First-principles data

With BEEF-vdW, we obtain for hexagonal Mn₂Ti [P6₃/mmc, #194] a spin moment of titanium of 0.14 μ_B and a spin moment of manganese of 0.98 μ_B.